LaYInCd in F-43m was studied in r²SCAN, where its volume of the conventional unit cell equals 457.5 Å³ and its number of formula units Z equals 4.
Within r²SCAN, alpha-cesium chloride is found to have a volume of the conventional unit cell (Z = 1) of 71.42 Å³.
WP6O9 in P63/mmc was studied in r²SCAN, where its conventional cell volume (Z = 2) equals 416.6 Å³.
Within rigid-ion Morse (force field), Sr2ZrSnO6 in P4/mbm is found to have a unit cell volume (20 atoms) of 275.1 Å³.
CsPdBr3 in P63/mmc was studied in r2SCAN+rVV10, where its cell volume (10 atoms) equals 306.3 Å³ and its volume per atom equals 30.63 Å³.
SnFe3 in Pm-3m was studied in HSE06 (remark: doubtful), where its volume of the unit cell equals 58.19 Å³ and its number of atoms in the cell equals 4.
Ge3As2P in C2/m was studied in r2SCAN+rVV10, where its conventional cell volume equals 549.8 Å³ and its number of formula units Z equals 4.
Within r²SCAN, Pt3Cu in I4/mmm is found to have a volume of the conventional unit cell of 115.6 Å³ and a number of formula units Z of 2.
Within LDA, ScZnInO4 in R3m is found to have a volume of the conventional unit cell (hexagonal axes, Z = 3) of 257.7 Å³.
NbTaW4CN5 in Pm was studied in HSE06, where its volume of the conventional unit cell equals 123.2 Å³ and its number of formula units Z equals 1.
Within PBE, RhIrO4 in Cmmm is found to have a volume of the unit cell (Z = 2) of 129.8 Å³.
TiRh2Si in Fmmm was studied in r²SCAN, where its volume of the unit cell (Z = 4) equals 217.5 Å³.
NbCo2Cu in P4/mmm was studied in PBEsol, where its unit cell volume (Z = 1) equals 48.83 Å³.
BaAl2P2 in P21/c was studied in r²SCAN, where its volume of the unit cell equals 487.0 Å³, its number of atoms in the cell equals 20 and its volume per atom equals 24.35 Å³.
Within PBEsol, Li3HF2 in C2/c is found to have a unit-cell volume of 192.8 Å³ and a number of formula units Z of 4.
Within r2SCAN+rVV10, Tl2HgSnTe4 in I-42m is found to have a unit cell volume (16 atoms) of 520.8 Å³ and a volume per atom of 32.55 Å³.
Within MACE-MPA-0 (machine-learned potential), VWGeSi3 in Amm2 is found to have a conventional cell volume of 162.8 Å³, a number of atoms in the cell of 12 and a volume per atom of 13.56 Å³.
Within r2SCAN+U, Mn9O8Cl2 in R-3m is found to have a cell volume V (hexagonal axes) of 716.5 Å³, a number of atoms in the cell of 57 and a volume per atom of 12.57 Å³.
Within r2SCAN+rVV10, Mg2Cd2TeSe3 in C2 is found to have a unit cell volume of 459.4 Å³ and a number of atoms in the cell of 16.
CoPd2 in C2/m was studied in PBEsol, where its volume of the conventional unit cell equals 160.9 Å³ and its number of formula units Z equals 4.
ZrCr6Ge6 in P6/mmm was studied in PBEsol, where its volume of the conventional unit cell (Z = 1) equals 176.6 Å³ and its volume per atom equals 13.59 Å³.
Within HSE06, Al5N2P3 in Imm2 is found to have a cell volume (20 atoms) of 314.0 Å³.
Within r²SCAN, TaPd2Au in Fmmm is found to have a cell volume V (Z = 4) of 252.7 Å³.
LuBiSi2O7 in C2 was studied in r²SCAN, where its unit cell volume equals 290.0 Å³ and its number of atoms in the cell equals 22.